DFT results

r2SCAN+rVV10 run on Al2GeSiTe6 (Cc) finished: unit-cell volume = 1327 Å³, number of atoms in the cell = 40
HSE06 run on WC-type ZrSe (No. 187) finished: volume of the unit cell (2 atoms) = 39.44 Å³
PBEsol run on orthorhombic Ag2CdZrSe2Te2 (No. 42) finished: unit-cell volume = 947.0 Å³, number of atoms in the cell = 32
PBEsol run on rhombohedral Ge2SeTe (No. 166) finished: unit cell volume (hexagonal axes) = 282.3 Å³, number of formula units Z = 3
PBEsol run on tetragonal MoNi3Al2 (No. 123) finished: conventional cell volume = 72.15 Å³, number of atoms in the cell = 6, volume per atom = 12.02 Å³
HSE06 run on NaBi3O4Br2 (Amm2) finished: unit-cell volume = 394.5 Å³, number of formula units Z = 2
PBEsol run on orthorhombic NbZrCN (No. 25) finished: cell volume = 91.15 Å³, number of atoms in the cell = 8, volume per atom = 11.39 Å³
r2SCAN run on trigonal HfZr2CN2 (No. 164) finished: cell volume V (Z = 1) = 73.69 Å³
r2SCAN+rVV10 run on olivine-type Er2ZnS4 finished: cell volume = 645.4 Å³, number of atoms in the cell = 28, volume per atom = 23.05 Å³
OFR2 run on orthorhombic dihafnium nitride (No. 58) finished: volume of the conventional unit cell = 90.30 Å³, number of formula units Z = 2
PBEsol run on Sn2Ge2STe3 (R3m) finished: unit cell volume (hexagonal axes) = 642.4 Å³, number of atoms in the cell = 24
r2SCAN run on trigonal Sc2Zr3HgB8Bi (No. 156) finished: unit cell volume = 195.3 Å³, number of atoms in the cell = 15, volume per atom = 13.02 Å³
r2SCAN run on tetragonal Pr4Cu3Bi8 (No. 115) finished: volume of the unit cell = 415.4 Å³, number of atoms in the cell = 15
r2SCAN run on rhombohedral CoAg (No. 166) finished: unit cell volume (hexagonal axes) = 86.18 Å³, number of atoms in the cell = 6
PBEsol run on NbN (Fm-3m) finished: cell volume (Z = 4) = 83.58 Å³, volume per atom = 10.45 Å³
PBEsol run on MgCu4Sn-type MgYNi4 finished: unit cell volume (24 atoms) = 329.3 Å³
SevenNet-0 (machine-learned potential) run on orthorhombic Ag2SnS2Te (No. 36) finished: volume of the unit cell = 675.0 Å³, number of formula units Z = 4, volume per atom = 28.13 Å³
MS-B86bl run on tetragonal Mg3Sc4Al (No. 123) finished: unit cell volume (Z = 1) = 181.4 Å³
PBEsol run on SrCaMg2Ag4 (Pmm2) finished: cell volume = 187.8 Å³, number of atoms in the cell = 8
r2SCAN run on orthorhombic CaMnHf2N4 (No. 63) finished: unit cell volume (32 atoms) = 402.6 Å³
PBE run on tetragonal Y2ScGaN4 (No. 139) finished: unit cell volume = 209.3 Å³, number of atoms in the cell = 16, volume per atom = 13.08 Å³
r2SCAN+rVV10 run on HfTi2N2 (Immm) finished: unit-cell volume = 122.2 Å³, number of atoms in the cell = 10, volume per atom = 12.22 Å³
PET-OMat-S (machine-learned potential) run on tetragonal FePt2Zn (No. 123) finished: unit cell volume = 57.28 Å³, number of atoms in the cell = 4
MACE-MPA-0 (machine-learned potential) run on BaCa5Sr2Ta4O18 (P-6) finished: unit cell volume = 464.8 Å³, number of formula units Z = 1, volume per atom = 15.49 Å³